First-principles data

[PET-OMat-S (machine-learned potential)] Fe3CoPdMn [P3m1]: formation enthalpy = 0.07 eV per atom
[DFT-r2SCAN] ScPdCuSn [F-43m]: formation enthalpy = -0.64 eV per atom
[DFT-r2SCAN] Ti4HgCdZn2B7 [P-3m1]: formation enthalpy = -0.77 eV per atom
[PET-OMat-S (machine-learned potential)] BaMgZnSe3 [Cmcm]: formation enthalpy = -1.30 eV per atom
[DFT-PBEsol] Zn8SSe7 [P3m1]: formation enthalpy = -0.68 eV per atom
[r2SCAN+D3(BJ)] TeP2O6F2 [P-3]: formation enthalpy = -2.12 eV per atom
[TM] ZrIrSi [P21/m] (remark: doubtful: it includes the strain energy of another functional's geometry): formation enthalpy = -1.17 eV per atom
[DFT-r2SCAN] V2B3 [Cmcm], no spin: formation enthalpy = -0.85 eV per atom [expt.: V2B3 (Cmcm): formation enthalpy -345.18 kJ/mol, or -0.71551 eV/atom (298 K)]
[SevenNet-0 (machine-learned potential)] Hf4BC3 [Pm-3m]: formation enthalpy = -0.82 eV per atom
[r2SCAN+U] Zn2FeWO6 [P1]: formation enthalpy = -1.85 eV per atom
[DFT-r2SCAN] Na4Ga3Ti3O12I [P-43n]: formation enthalpy = -2.49 eV per atom
[DFT-r2SCAN] La3CuO2S3 [Pnma]: formation enthalpy = -2.69 eV per atom
[DFT-r2SCAN] LaCe3Sm2N6 [C2/m]: formation enthalpy = -1.69 eV per atom
[DFT-HSE06] V2Al [I4/mmm]: formation enthalpy = -0.27 eV per atom
[r2SCAN+rVV10] Pr2C24Br5 [C2/m]: formation enthalpy = -0.41 eV per atom
[DFT-r2SCAN] TaAu4 [I4/m]: formation enthalpy = 0.02 eV per atom